Task: estimate the DFT-r2SCAN result for monoclinic AuCa2Na3O6 (No. 12).
Answer: elastic constant (C44) 31.7 GPa, elastic constant (C55) 41.5 GPa, elastic constant (C66) 55.2 GPa, elastic constant (C15) -4.0 GPa, elastic constant (C25) -3.8 GPa and elastic constant (C35) -5.4 GPa

Q: What does DFT-r2SCAN give for orthorhombic TiMnMgS4 (No. 74)?
A: The elastic constant (C44) is 37.9 GPa, the elastic constant (C55) is 36.7 GPa and the elastic constant (C66) is 10.1 GPa.

Q: What does DFT-r2SCAN give for hexagonal AlZnV4C2 (No. 187)?
A: The elastic constant (C11) is 347 GPa, the elastic constant (C12) is 79.7 GPa, the elastic constant (C13) is 109 GPa, the elastic constant (C33) is 305 GPa and the elastic constant (C44) is 114 GPa.

Q: What does r²SCAN+rVV10 give for triclinic C8H9NO5S (No. 2)?
A: The elastic constant (C24) is -4.9 GPa, the elastic constant (C25) is 1.2 GPa, the elastic constant (C26) is -2.4 GPa, the elastic constant (C34) is -1.5 GPa, the elastic constant (C35) is -5.7 GPa and the elastic constant (C36) is 0.4 GPa.